Calculated properties

According to r²SCAN+rVV10, amorphous aluminum zirconium oxynitride (Zr/(Al+Zr) = 0.24, N/(N+O) = 0.4) (remark: a learned potential made the glass) has a specific mass of 3.85 g/cm3.
At the r2SCAN meta-GGA level, InPd6Sc5 (space group Immm) shows a reflection dip wavelength λ_dip of 410 nm and a reflectance R(λ_dip) of 27 %.